Calculated properties

Compound & Space group & Functional & Result \\
\hline
rock-salt CdS & - & vdW-DF-C09 & cell volume 159.8 Å³; number of atoms in the cell 8 \\
VP$_2$O$_7$ & P2$_1$, monoclinic & PBE & cell volume 262.3 Å³; number of atoms in the cell 20 \\
In$_5$P$_4$Sb & I$\bar{4}$m2, tetragonal & PBEsol & cell volume (20 atoms) 541.7 Å³ \\
MgGeAs$_2$ & I$\bar{4}$2d, tetragonal & N12 & cell volume 387.5 Å³; number of atoms in the cell 16; volume per atom 24.22 Å³ \\
Ag$_2$HgI$_4$ & I$\bar{4}$, tetragonal & PET-OMat-S (machine-learned potential) & cell volume (14 atoms) 561.1 Å³ \\
Ti$_2$Ge & P4/nmm, tetragonal & LDA & cell volume 92.05 Å³; number of atoms in the cell 6 \\
Mo5Al2C2N & R-3m & PBEsol & cell volume (hexagonal axes, 30 atoms) 374.9 Å³ \\
Au$_2$ZnSnTe$_4$ & I$\bar{4}$2m, tetragonal & MACE-MPA-0 (machine-learned potential) & cell volume (Z = 2) 524.1 Å³ \\
Sn$_2$SSe & Amm2, orthorhombic & LDA & cell volume (8 atoms) 188.3 Å³ \\
FrRu(SO4)2 & C2/m & r²SCAN & cell volume (Z = 2) 376.3 Å³ \\
Ta$_5$Mo$_3$ & P4/mmm, tetragonal & EAM (force field) & cell volume (Z = 1) 136.3 Å³ \\
B2 ScIr & Pm-3m & LDA & cell volume 31.56 Å³; number of atoms in the cell 2; volume per atom 15.78 Å³ \\
L10 NiFe & P4/mmm & PBE & cell volume (2 atoms) 22.62 Å³; volume per atom 11.31 Å³ \\
Sc$_3$IrGa$_5$ & P$\bar{6}$2m, hexagonal & LDA & cell volume (Z = 1) 148.8 Å³; volume per atom 16.53 Å³ \\
forsterite (Mg$_2$SiO$_4$) & - & PET-OMat-S+D3(BJ) (machine-learned potential) & cell volume 291.1 Å³; number of atoms in the cell 28 \\
K$_3$Se$_2$Cl & P$\bar{6}$2m, hexagonal & HSEsol & cell volume 405.0 Å³; number of formula units Z 2 \\